{"formula": "K4PuO4", "sg": "P-1", "xc": "r²SCAN+rVV10", "hull distance [meV atom⁻¹]": 26, "atomisation energy per atom [eV per atom]": 4.20, "crystallographic density Dx [g/cc]": 3.49}